Calculated properties

formula; symmetry; method; result
Sr3NdMn2O8 (strontium neodymium manganese oxide); Amm2, no. 38; r²SCAN; "unit cell volume 364.0 Å³; number of atoms in the cell 28"
NiMo5; Cmmm; PBEsol; "unit cell volume 176.1 Å³; number of formula units Z 2"
SmAgTe2 (samarium silver telluride); P3m1, no. 156; r2SCAN+rVV10; "unit cell volume 129.0 Å³; number of atoms in the cell 4"
BaYAg2O5 (barium yttrium silver oxide); P4/mmm, no. 123; PBE; unit cell volume (Z = 1) 133.6 Å³